formula & symmetry & case & method & remark & result & experimental value \\
\hline
tetragonal HfO$_{2}$(100) with a cubic CoSi(110) overlayer & - & - & r2SCAN+rVV10 & this method failed a lab check: work of separation & work of separation 1.41 J/m² & - \\
amorphous Fe67B28Hf5 & - & - & r²SCAN & a learned potential made the glass & density 7.906 g/cm³; formation energy -0.062 eV/atom & - \\
C$_{17}$H$_{17}$BrO$_{5}$ & P2$_{1}$, #4 & - & r2SCAN+rVV10 & - & distance to the next valence band 0.00 eV & - \\
NiMgY$_{2}$ & P4/mmm, #123 & - & r²SCAN & - & width of hyperbolic range 0.00 eV; mean interband ε2 from 800 to 2500 nm 31 & - \\
amorphous In$_{2}$O$_{3}$-GeO$_{2}$-ZnO (molar ratio 48.1:32.6:19.3) & - & - & r2SCAN+rVV10 & a learned potential made the glass & density 6.21 g/cm³ & - \\
Ca2Ag2SeTeF2 & P4mm & on the lattice of Sr2Ag2SeTeF2 & PBEsol & - & lowest optical phonon at the zone centre (negative if imaginary) 38.92 cm⁻¹ & - \\
Zn8SeTe7 & Pmm2 & - & PBEsol & - & volume 27.2 Å³/atom & - \\
Ti$_{6}$N$_{5}$ & C2/m, #12 & dilute Cu impurity & r²SCAN & - & heat of solution of Cu 2.71 eV; heat of solution of Cu at saturation 2.71 eV; change of volume by one atom of Cu 0.9 Å³; excess of the heat at saturation over that from the element 0.00 eV & - \\
Rh$_{5}$HfY$_{4}$ & P4/mmm, #123 & - & r²SCAN & - & bulk modulus 128 GPa & - \\
Li$_{2}$Sn(OH)$_{6}$·2H$_{2}$O & P2$_{1}$/c, #14 & - & r2SCAN+rVV10 & - & field gradient Vzz (Li) 0.133 ×10²¹ V/m²; field gradient's asymmetry (Li) 0.07; quadrupole coupling size (Li) 0.129 MHz; highest NQR line (Li) 0.064 MHz; field gradient Vzz (Sn) -3.17 ×10²¹ V/m²; field gradient's asymmetry (Sn) 0.94 & - \\
tetragonal YSi$_{2}$(103)/cubic BP(110) interface & - & - & r2SCAN+rVV10 with HSE06 band edges & this method failed a lab check: a barrier's change between two metals on one substrate & electron barrier 1.41 eV; hole barrier 0.54 eV & - \\
MgSr & Pm-3m, #221 & - & r²SCAN & - & electron phonon coupling lambda 0.32; three lowest branches share of lambda 49 %; superconducting temperature 0.00 K; superconducting temperature anisotropic 0.00 K; Sommerfeld coefficient with phonon enhancement 5.5 mJ/(K² mol of formula units); states of both spins at Fermi level 0.88 per eV per atom & - \\
Sn$_{2}$CoZr$_{6}$ & P-62m, #189 & neutral antisite Co on the Zr sublattice (Co$_{\mathrm{Zr}}$) (14-fold site), 27-atom supercell & HSE06 & doubtful: the cells may be in different spin or electronic states, so their differences needn't come from the stated change & density of states within about 0.4 eV of the Fermi level 0.638 states/eV per atom & - \\
GaCuNi$_{2}$ & I-4m2, #119 & - & r²SCAN & - & volume 11.4 Å³/atom & - \\
Cu$_{2}$PdCa$_{2}$ & Immm, #71 & - & r²SCAN & - & absorption of a small sphere in water (400 to 700 nm) 25 μm²/μm³; absorption of a small sphere in water (700 to 1350 nm) 7.8 μm²/μm³ & - \\
GaPt$_{3}$Si$_{2}$ & P2$_{1}$/m, #11 & - & r²SCAN & metallic, and in good metals electrons carry most of the heat & bulk over shear modulus 3.70; longitudinal sound speed 4.32 km/s; transverse sound speed 1.92 km/s; mean sound speed 2.17 km/s; Debye temperature 260 K; minimum lattice thermal conductivity 0.74 W/(m K) & - \\
Ir$_{6}$HfSc & P4/mmm, #123 & - & r²SCAN & - & states at Fermi level with spin-orbit coupling 0.93 per eV per atom; cohesive energy with spin-orbit coupling 6.79 eV/atom & - \\
Rb2Tl2Se2S & C2/m & - & r2SCAN+rVV10 & - & energy above hull 59 meV/atom; cohesive energy 2.92 eV/atom; density 5.33 g/cm³; formation energy with spin-orbit coupling -0.782 eV/atom & - \\
LuSb2O4Cl & P4/mmm & - & r²SCAN & - & elastic Debye temperature 351.1 K & - \\
InPS$_{4}$ & I-4, #82 & - & BEEF-vdW & - & lattice constant a 5.856 Å; lattice constant c 9.226 Å & a = 5.59 Å (tetragonal) \\
C7H6K3N3O4PbS3 & P21/m & - & r2SCAN+rVV10 & - & electrons per atom (filled shells, H 1s) 0.6; band centre from the valence band top (filled shells, H 1s) -4.84 eV; electrons per atom (filled shells, S 3p) 4.3; band centre from the valence band top (filled shells, S 3p) -1.77 eV & - \\
Cu$_{2}$Li$_{2}$TeO$_{6}$ & C2/m, #12 & - & r²SCAN & - & elastic constant (C44) 25.9 GPa; elastic constant (C55) 33.1 GPa; elastic constant (C66) 65.3 GPa; elastic constant (C15) 11.5 GPa; elastic constant (C25) -7.5 GPa; elastic constant (C35) -9.5 GPa & - \\
WAgCl$_{6}$ & P-1, #2 & - & r2SCAN+U+rVV10 & - & sizes of spin moments (with spin-orbit coupling, W) 0.63 μB; net spin moment (with spin-orbit coupling) 0.96 μB per formula unit & - \\
half-Heusler SnPtTi & - & - & r²SCAN & - & band gap's slope at 300 K -0.20 meV/K; band gap's zero point shift -32 meV; band gap's shift at 300 K -73 meV; band gap's change from 0 to 300 K -41 meV; mean electronic permittivity 18.20 & - \\
YLaTe$_{3}$ & Pnma, #62 & - & a search for surface states (r2SCAN) & may differ on a face or cut of like energy; a narrow gap among heavy atoms, without spin-orbit coupling & calculated part of the gap that surface states fill 0.00 eV; calculated reach of filled surface states into the gap 0.00 eV; calculated reach of empty surface states into the gap 0.00 eV & - \\
LiSbSe$_{2}$ & Cm, #8 & - & r²SCAN & - & volume 24.4 Å³/atom & - \\
InIr$_{4}$Y & F-43m, #216 & - & PET-OMat-S (machine-learned potential) & - & shear modulus (Hill average) 39.54 GPa; Young's modulus (Hill average) 111.3 GPa; elastic constant C11 219.0 GPa; elastic constant C12 190.1 GPa; elastic constant C44 75.40 GPa; Poisson's ratio (Hill average) 0.407 & - \\
Co10Ge3O16 & R-3m & at 300 K & r2SCAN+U & - & frequency below which heat is carried in 100 nm grains (50%) 91 cm-1; frequency below which heat is carried in 100 nm grains (90%) 197 cm-1 & - \\
SmNa$_{2}$KI$_{6}$ & R3, #146 & - & HSE06 & 4f levels left out & calculated least direct gap 4.46 eV; calculated band gap with spin-orbit coupling 4.05 eV; calculated least direct gap with spin-orbit coupling 4.12 eV & - \\
BaSrSi & Pnma & at 300 K & r²SCAN & - & frequency below which heat is carried (50%) 30 cm-1; frequency below which heat is carried (90%) 89 cm-1 & - \\
KNd$_2$NbO$_6$ & C2/m & neutral oxygen monovacancy (V$_\text{O}$), O-rich & r²SCAN & - & formation energy 5.98 eV & - \\
TiMnCu4In2 & P4/mmm & - & r²SCAN & - & absorption of a small sphere in water (400 to 700 nm) 14 μm²/μm³; absorption of a small sphere in water (700 to 1350 nm) 6.0 μm²/μm³ & - \\